Calculated properties

r2SCAN+rVV10 shifted to the HSE06 gap predicts that BaCa₂OSb₂Sr in I4mm, tetragonal has a refractive index for 589 nm light polarised normal to the c axis of 3.12 and a refractive index at 589 nm for light polarized along c of 3.13.

r2SCAN gives AgAuB₂Pt₆ in P6/mmm, hexagonal (remark: elastically unstable) a C11 of 289 GPa, a C12 of 186 GPa, a C13 of 122 GPa, a C33 of 466 GPa and a C44 of -7.7 GPa.

r2SCAN with spin–orbit coupling predicts that GeO₅Sn₃ in P2₁, monoclinic has an intrinsic thermopower at 900 K of -59 μV K⁻¹.

r2SCAN predicts that EuGe in Cmcm, orthorhombic has an absorptive part ε2 of the interband dielectric function averaged from 800 to 2500 nm of 13.

r2SCAN+U+rVV10 predicts that Cl₇Cr₂Cs₂Rb in I4/mmm, tetragonal has a plasma frequency of 1.57 eV, a square root of the mean-square Fermi velocity of 3.35 ×10⁵ m/s, a λ × ρ0 of 85.9 ×10⁻¹⁶ Ω m², a min. plasma freq. of 0.14 eV, a largest intraband plasma frequency of 1.92 eV and a product of bulk resistivity and mean free path (ρ0λ) along the optimal axis of 57.5 ×10⁻¹⁶ Ω m².

r2SCAN+U and HSE06 gives CuAl2CrTi2S8 in Cm a C46 of 7.2 GPa.

r2SCAN+rVV10 gives a-Se₅₄Sb₂₇Ge₁₉ (remark: a learned potential made the glass) a density ρ of 5.02 g/cc.

r2SCAN gives CuPdSi in P4/nmm, tetragonal an ε2 at 3 eV excluding the intraband (Drude) term of 9.0 and an ε2 at 5 eV excluding the intraband (Drude) term of 7.3.

PBEsol gives a (010)-oriented NbSnTi₂ surface in Cmcm, orthorhombic a surface energy of 1.82 J/m².

r2SCAN predicts that Mg₃NiSr in Pm3̄m, cubic has a CIELAB lightness L* of 82, a CIELAB a* of -1, a colour coordinate b* of -3 and a chroma C* of 3.

HSE06 gives AuLaYZn in F4̄3m, cubic a formation energy of -0.57 eV/atom.

r2SCAN predicts that La₂MgTiO₆ (lanthanum magnesium titanate) in R3̄, rhombohedral has a density ρ of 6.10 g/cc.

r2SCAN gives Sr5Al6 in P-6m2 a compression modulus of 36 GPa.

r2SCAN predicts that F₁₁Hf₂La in Ibam, orthorhombic has a c-axis electron effective mass of 23 m_e, an electron effective mass me* along the b direction of 30 m_e and a me*[100] of 46 m_e.

r2SCAN gives AlRh₄TiZn₂ in P4/mmm, tetragonal an EPC constant λ of 0.10, a share of the total EPC constant due to the three lowest-frequency phonon branches of 24 %, a SC transition temperature (Tc) of 0.00 K, a superconducting critical temperature Tc (anisotropic calculation) of 0.00 K, a Sommerfeld constant γ including the electron-phonon factor (1 + λ) of 4.4 mJ/(K² mol of formula units) and a spin-summed Fermi-level DOS of 0.21 per eV per atom.

r2SCAN+rVV10 gives FeOTe in Pmma a cell volume per atom of 16.7 Å3/atom.

HSE06 with spin–orbit coupling predicts that an Al₀.₉₃₇₅Ga₀.₀₆₂₅Sb/InAs₀.₈₇₅Sb₀.₁₂₅ heterostructure on InAs(110) has an Ec(InAs₀.₈₇₅Sb₀.₁₂₅) - Ec(Al₀.₉₃₇₅Ga₀.₀₆₂₅Sb) of -1.296 eV, an Ev(Al₀.₉₃₇₅Ga₀.₀₆₂₅Sb) - Ev(InAs₀.₈₇₅Sb₀.₁₂₅) of 0.103 eV, a theoretical Eg(Al₀.₉₃₇₅Ga₀.₀₆₂₅Sb) of 1.345 eV and a theoretical Eg(InAs₀.₈₇₅Sb₀.₁₂₅) of 0.151 eV.

r2SCAN+rVV10 predicts that TaO2I in Cmcm (at 600 K) has a phonon thermal conductivity along the a axis of 9.6 W m⁻¹ K⁻¹, a phonon thermal conductivity along b of 0.74 W m⁻¹ K⁻¹ and a lattice thermal conductivity κl in the c direction of 7.3 W m⁻¹ K⁻¹.

r2SCAN predicts that CdCu₂GeSSe₃ in Cm, monoclinic has a C11 of 110 GPa, a C12 of 36.6 GPa, a C13 of 56.1 GPa, a C22 of 114 GPa, a C23 of 55.2 GPa and a C33 of 83.4 GPa.

HSE06 gives Cd₄SnTe₅ in R3̄m, rhombohedral a theoretical electronic band gap of 0.00 eV.

r2SCAN+rVV10 predicts that W2NCl9 in P21/c has a nitrogen electric field gradient (Vzz) of -3.45 ×10²¹ V/m², a N-site field-gradient asymmetry parameter of 0.23, a N quadrupolar coupling magnitude of 1.70 MHz and a highest N NQR frequency of 1.38 MHz.

r2SCAN+rVV10 shifted to the HSE06 gap gives As₂Ba₅O₂ in Ima2, orthorhombic a long-wavelength refractive index of 2.55, an electronic part of the relative permittivity (εel) of 6.50, a n(589 nm) of 3.22, a static electronic birefringence of 0.047, a birefringence at a wavelength of 589 nm of 0.482 and a direct-transition absorption onset at α = 1 × 10⁴ cm⁻¹ of 1.84 eV.

DD-r2SCANH gives Ba3Pb2SnS6 in C2 a theoretical electronic band gap of 2.89 eV.

r2SCAN+rVV10 predicts that Ba₃S₇V₂ in P6₃, hexagonal has a magnetization M of 0.17 μ_B/atom.

r2SCAN+rVV10 predicts that GeP in R3m has a phonon free energy at 50 K of 44 meV atom⁻¹, a phonon free energy at 100 K of 41 meV atom⁻¹, a phonon free energy at 200 K of 27 meV atom⁻¹, a phonon free energy at 298 K of 3 meV atom⁻¹, a phonon free energy at 600 K of -111 meV atom⁻¹ and a phonon free energy at 1000 K of -320 meV atom⁻¹.

r2SCAN gives CuTe₂Ti in P2₁/m, monoclinic a C44 of 36.2 GPa, a C55 of 34.0 GPa, a C66 of 30.7 GPa, a C15 of 11.0 GPa, a C25 of 1.7 GPa and a C35 of 5.2 GPa.

PBEsol gives Al6Si5 in R-3c (at 15 GPa) (remark: doubtful: the gap is so narrow that the bands may be inverted) an average electron effective mass of 0.20 m_e.

r2SCAN gives W₂N (ditungsten nitride) in P6₃/mmc, hexagonal a lowest zone-center optical phonon frequency (negative if imaginary) of 37.78 1/cm.

r2SCAN gives Na2MgGeSe4 in I-42m a selenium electric field gradient (Vzz) of 32.7 ×10²¹ V/m² and a Se-site field-gradient asymmetry parameter of 0.16.

HSE06 predicts that a (112)-oriented AgCdCuS₄Si surface in I4̄, tetragonal (S termination above 2 S, from the bulk band edges) has a surface ionization energy of 6.54 eV.

r2SCAN+rVV10 with HSE06 band edges predicts that monolayer WSe2 on Cu(100) (remark: this method failed a lab check: a barrier's change between two contacts, against spectra) has a Schottky barrier height for electrons of 0.717 eV and a Schottky barrier height for holes of 1.03 eV.

r2SCAN with spin–orbit coupling predicts that holes in pyrite FeS2 in Pa-3 (remark: The undoped crystal's own electrons and holes change the coefficient by 10 μV/K or more up to 10¹⁸ per cm³ at 600 K and up to 10²⁰ at 900 K, and the second set's often at heavier doping and lower temperature too. Those values, of which some even have their sign reversed, hang on the gap, and on giving electrons and holes the same relaxation time. r2SCAN usually makes a gap too narrow; The holes are so heavy that they may hop rather than move in bands, which the calculation assumes) has a thermoelectric power (TEP) at 300 K with doping of 1e+18 per cubic centimetre of 897 μV K⁻¹, a thermoelectric power (TEP) at 300 K with doping of 1e+19 per cubic centimetre of 698 μV K⁻¹, a thermoelectric power (TEP) at 300 K with doping of 1e+20 per cubic centimetre of 500 μV K⁻¹ and a thermoelectric power (TEP) at 300 K with doping of 1e+21 per cubic centimetre of 305 μV K⁻¹.